Calculated properties

| Crystal | Symmetry | Case | Method | Remark | Harmonic mean of the directional hole effective masses [mₑ] |
|---|---|---|---|---|---|
| PtS | P42/mmc | -2.25% uniaxial strain along [001], other dimensions held | revTPSS | doubtful | 0.329 |
| rutile MgF2 | P42/mnm | - | LAK | - | 2.883 |